Calculated properties

| compound | symmetry | system | functional | remark | result |
|---|---|---|---|---|---|
| PbZnS2 | P3m1 | at 2 GPa | PBEsol | - | computed electronic band gap 0.50 eV |
| RhPt3Cu2 | P4/mmm | - | r²SCAN | - | lightness (L*) 86; redness (a*) 1; b* coordinate in CIELAB colour space 3; CIELAB chroma C* 4 |
| Pd3Co | P63/mmc, #194 | - | EAM (force field) | - | mean atomic volume 14.0 Å^3/atom |
| Pb3HgTe4 | P-1, #2 | P-1 configuration | PBEsol | - | ρ 8.644 g cm⁻³; mean nearest-neighbour distance 3.031 Å; lattice parameter a 4.483 Å; unit-cell parameter b 7.689 Å; c lattice constant 7.812 Å |
| KSr2TiCl8 | P2/m | - | r²SCAN+U+rVV10 | - | E_f -2.37 eV atom⁻¹ |
| La3InCrS7 | P1, #1 | - | r²SCAN | - | hole eff. mass (23° from [1−1−1]) 4.8 m_0; hole eff. mass (14° from [01−1]) 10 m_0; hole eff. mass (14° from [111]) 15 m_0 |
| CoBiO | R-3m, #166 | - | PBEsol | doubtful | spin polarization ratio near the Fermi energy -30.16 % |
| RbLiPuS3 | Cmcm, #63 | - | r²SCAN+rVV10 shifted to the HSE06 gap | - | computed absorption onset energy minus bandgap 0.60 eV; threshold energy for direct absorption of 10 per micrometer 2.24 eV; optical absorption coefficient for vertical transitions at a wavelength of 589 nm 0.16 per μm; theoretical maximum power conversion efficiency of a 0.5 μm thick solar cell from direct absorption 13.5 % |
| SnV3O8 | P1 | - | r²SCAN+U | - | magnitude of the V spin magnetic moment with spin-orbit coupling 0.82 Bohr magnetons; net spin moment μS from a spin-orbit calculation 3.00 μB per formula unit |
| Mo3WO12 | Cm, #8 | - | PBEsol | - | mean atomic volume 14.0 Å^3/atom |
| LaCoSn | C2/m | - | r²SCAN | - | computed band gap including spin-orbit coupling 0.00 eV |
| CoPdS2 | C2, #5 | u: 6.3, double counting: fixed, bands: pbesol, kelvin: 600 | PBEsol+DMFT at 600 K with U = 6.3 eV and a fixed double counting | - | magnetic-ion contribution to the states at the poorer edge of the DMFT gap (0 if there is no gap or a wide band sets it) 0.00 % |